According to Meep, on r2SCAN with the gap of HSE06, Sc₂Ti₃O₉ (space group Cmc2₁) has a metalens zone efficiency at 365 nm of 77 %.